[PBEsol+DMFT] Sc2CoRu2Ir (C2/m): electronic specific heat coefficient = 21.762 mJ/(mol K²)
[PBEsol+DMFT] Ta2WMn (P4/mmm): electronic specific heat coefficient = 5.876 mJ/(mol K²)
[PBEsol+DMFT] B6 Ti2 W1 (R-3m, rhombohedral): electronic specific heat coefficient = 6.264 mJ/(mol K²)
[PBEsol+DMFT] YRu3Ni2 (P6/mmm): electronic specific heat coefficient = 16.404 mJ/(mol K²)
[PBEsol+DMFT] YRh2GaSi (P4/nmm): electronic specific heat coefficient = 6.965 mJ/(mol K²)
[PBEsol+DMFT] Lu3 Mo1 O1 (R-3c, rhombohedral): electronic specific heat coefficient = 6.485 mJ/(mol K²)
[PBEsol+DMFT] ErFe2Si2 (I4/mmm): electronic specific heat coefficient = 16.530 mJ/(mol K²)
[PBEsol+DMFT] NbNi2 (Immm): electronic specific heat coefficient = 6.558 mJ/(mol K²)